Simulation summary

CaPdAgGe2 in I-4m2 by DFT (r2SCAN) -> 3d-projected local density of states at the Fermi level per eV per calcium atom 0.37, 4d-projected local density of states at the Fermi level per eV per palladium atom 0.37, 4d-projected local density of states at the Fermi level per eV per silver atom 0.11, 4s-projected local density of states at the Fermi level per eV per germanium atom 0.050, 4p-projected local density of states at the Fermi level per eV per germanium atom 0.50
BaCaSn3 in P42/mmc by DFT (r2SCAN) -> 5d-projected local density of states at the Fermi level per eV per barium atom 0.24, 3d-projected local density of states at the Fermi level per eV per calcium atom 0.25, 5s-projected local density of states at the Fermi level per eV per tin atom 0.046, 5p-projected local density of states at the Fermi level per eV per tin atom 0.33
hexagonal ScMgIn in P-62m by DFT (r2SCAN) -> 3d-projected local density of states at the Fermi level per eV per scandium atom 0.37, 5s-projected local density of states at the Fermi level per eV per indium atom 0.001, 5p-projected local density of states at the Fermi level per eV per indium atom 0.080
LaAu3Ga2 in C2/m by DFT (r2SCAN) -> 5d-projected local density of states at the Fermi level per eV per lanthanum atom 0.90, 4f-projected local density of states at the Fermi level per eV per lanthanum atom 0.098, 5d-projected local density of states at the Fermi level per eV per gold atom 0.12, 4s-projected local density of states at the Fermi level per eV per gallium atom 0.054, 4p-projected local density of states at the Fermi level per eV per gallium atom 0.56
SrAg2In in P63/mmc by DFT (r2SCAN) -> 4d-projected local density of states at the Fermi level per eV per strontium atom 0.41, 4d-projected local density of states at the Fermi level per eV per silver atom 0.047, 5s-projected local density of states at the Fermi level per eV per indium atom 0.041, 5p-projected local density of states at the Fermi level per eV per indium atom 0.83
orthorhombic Zr2NiIr in Amm2 by DFT (r2SCAN) -> 4d-projected local density of states at the Fermi level per eV per zirconium atom 0.92, 3d-projected local density of states at the Fermi level per eV per nickel atom 0.33, 5d-projected local density of states at the Fermi level per eV per iridium atom 0.28
SrRhZn11 in C2/m by DFT (r2SCAN) -> 4d-projected local density of states at the Fermi level per eV per strontium atom 1.06, 4d-projected local density of states at the Fermi level per eV per rhodium atom 0.55, 3d-projected local density of states at the Fermi level per eV per zinc atom 0.009
PrMo6S8 in R-3 by DFT (r2SCAN) -> 5d-projected local density of states at the Fermi level per eV per praseodymium atom 0.16, 4d-projected local density of states at the Fermi level per eV per molybdenum atom 0.69, 3p-projected local density of states at the Fermi level per eV per sulfur atom 0.19
trigonal Zr2Ni4AlSb in P-3m1 by DFT (r2SCAN) -> 4d-projected local density of states at the Fermi level per eV per zirconium atom 0.73, 3d-projected local density of states at the Fermi level per eV per nickel atom 0.50, 3p-projected local density of states at the Fermi level per eV per aluminum atom 0.23, 5s-projected local density of states at the Fermi level per eV per antimony atom 0.017, 5p-projected local density of states at the Fermi level per eV per antimony atom 0.35
monoclinic Ba2Pd6GeSb in C2/m by DFT (r2SCAN) -> 5d-projected local density of states at the Fermi level per eV per barium atom 0.23, 4d-projected local density of states at the Fermi level per eV per palladium atom 0.27, 4s-projected local density of states at the Fermi level per eV per germanium atom 0.018, 4p-projected local density of states at the Fermi level per eV per germanium atom 0.74, 5s-projected local density of states at the Fermi level per eV per antimony atom 0.040, 5p-projected local density of states at the Fermi level per eV per antimony atom 0.62
tetragonal Co4Ge5 in P-4c2 by DFT (r2SCAN) -> 3d-projected local density of states at the Fermi level per eV per cobalt atom 0.10, 4s-projected local density of states at the Fermi level per eV per germanium atom 0.005, 4p-projected local density of states at the Fermi level per eV per germanium atom 0.026
monoclinic Nb4Mo2Ga3C3 in C2/c by DFT (r2SCAN) -> 4d-projected local density of states at the Fermi level per eV per niobium atom 0.61, 4d-projected local density of states at the Fermi level per eV per molybdenum atom 0.99, 4s-projected local density of states at the Fermi level per eV per gallium atom 0.041, 4p-projected local density of states at the Fermi level per eV per gallium atom 0.14, 2p-projected local density of states at the Fermi level per eV per carbon atom 0.086